[r2SCAN + SOC] Zn₂Sn₂Sb₃P (space group No. 5), electrons as charge carriers (remark: The undoped crystal's own electrons and holes change the coefficient by 10 μV/K or more up to 10¹⁹ per cm³ at 600 K and up to 10¹⁹ at 900 K, and the second set's often at heavier doping and lower temperature too. Those values hang on the gap, and on giving electrons and holes the same relaxation time. r2SCAN usually makes a gap too narrow. HSE06 gives these bands a gap of 0.55 eV): Seebeck coefficient (1e+18 cm⁻³ doping, 900 K) = -102 uV/K, Seebeck coefficient (1e+19 cm⁻³ doping, 900 K) = -209 uV/K, Seebeck coefficient (1e+20 cm⁻³ doping, 900 K) = -179 uV/K, Seebeck coefficient (1e+21 cm⁻³ doping, 900 K) = -93 uV/K